compound, symmetry, system, theory, remark, result
potassium lanthanum sulfide (KLaS2), R-3m, uniaxial strain ∥ [1-100]: -1.5%, HSE06 hybrid DFT, -, lowest optical phonon at the zone centre (negative if imaginary) 90.80 cm⁻¹
CSbO3, R-3m, same cell size and shape as CBiO3, HSE06+D3, -, lowest optical phonon at the zone centre (negative if imaginary) -191.4 cm⁻¹
Co2ZrGe2, I4/mmm, -, HSE06 hybrid DFT, -, lowest optical phonon at the zone centre (negative if imaginary) 144.0 cm⁻¹
SnPbGe3Si3, Pm, -0.8% biaxial strain in the (001) plane, r2SCAN meta-GGA, -, lowest optical phonon at the zone centre (negative if imaginary) 41.44 cm⁻¹
Mg3Mn2HgTe6, P3m1, -, MACE-MPA-0 (machine-learned potential), not the ground state, lowest optical phonon at the zone centre (negative if imaginary) 18.71 cm⁻¹
Ba3CdO4, Cmmm, -, SOGGA, -, lowest optical phonon at the zone centre (negative if imaginary) -120.6 cm⁻¹; mean electronic relative permittivity 4.880; long-wavelength refractive index (mean over directions) 2.209
MnPt5, Cmmm, -, r2SCAN meta-GGA, -, lowest optical phonon at the zone centre (negative if imaginary) 93.53 cm⁻¹
NaCu2, Fd-3m, -, PET-MAD-S 1.6 (machine-learned potential), -, lowest optical phonon at the zone centre (negative if imaginary) 132.5 cm⁻¹
Pb4SnS3Se2, Imm2, (100) in-plane biaxial strain of -3%, SevenNet-l3i5 (machine-learned potential), -, lowest optical phonon at the zone centre (negative if imaginary) -98.65 cm⁻¹
Ir3Rh, Pm-3m, -, PET-OMat-S (machine-learned potential), -, lowest optical phonon at the zone centre (negative if imaginary) 130.3 cm⁻¹
PbGe8Si3, P3m1, [1-100]–[11-20] shear strain: +0.75%, GFN1-xTB (tight binding), -, lowest optical phonon at the zone centre (negative if imaginary) 19.89 cm⁻¹
C5Si3, Amm2, -, HSE06 hybrid DFT, -, lowest optical phonon at the zone centre (negative if imaginary) 128.0 cm⁻¹
LaIrH6, R-3m, +1.2% biaxial strain in the (11-20) plane, r²SCAN+D3(BJ), -, lowest optical phonon at the zone centre (negative if imaginary) 70.01 cm⁻¹; mean electronic relative permittivity 6.157; long-wavelength refractive index (mean over directions) 2.481
ScHfRuPt, F-43m, -, MACE-MPA-0 (machine-learned potential), -, lowest optical phonon at the zone centre (negative if imaginary) 120.2 cm⁻¹
La4Au2O, I4/mmm, -, HSE06 hybrid DFT, -, lowest optical phonon at the zone centre (negative if imaginary) 37.69 cm⁻¹
La2IrTe, R-3m, -, r2SCAN meta-GGA, -, lowest optical phonon at the zone centre (negative if imaginary) 72.80 cm⁻¹
Zr4AuSnC2, P-6m2, -, MACE-MPA-0 (machine-learned potential), -, lowest optical phonon at the zone centre (negative if imaginary) 59.39 cm⁻¹
Ta2RuNiSn2, I-42d, -, r2SCAN meta-GGA, -, lowest optical phonon at the zone centre (negative if imaginary) 83.86 cm⁻¹
InAl5As3P3, P3m1, (0001) in-plane biaxial strain of -2%, PET-OMAD-S (machine-learned potential), -, lowest optical phonon at the zone centre (negative if imaginary) 33.59 cm⁻¹
MnRe3Ga4Si4, I4mm, +3% uniaxial strain along [110], r2SCAN meta-GGA, -, lowest optical phonon at the zone centre (negative if imaginary) 101.5 cm⁻¹
FePt3, I4/mmm, -, SevenNet-l3i5 (machine-learned potential), -, lowest optical phonon at the zone centre (negative if imaginary) 70.41 cm⁻¹
CsBrF2, R-3m, -, r2SCAN meta-GGA, -, lowest optical phonon at the zone centre (negative if imaginary) 73.75 cm⁻¹; mean electronic relative permittivity 2.591; long-wavelength refractive index (mean over directions) 1.610; birefringence (extraordinary less ordinary index) 0.225
B2Ga2Al3P7, R3m, same cell size and shape as B2Ga2Al3As7, GGA-PBEsol, -, lowest optical phonon at the zone centre (negative if imaginary) 52.30 cm⁻¹
TiVIr2O8, Immm, -, SevenNet-0 (machine-learned potential), -, lowest optical phonon at the zone centre (negative if imaginary) -74.26 cm⁻¹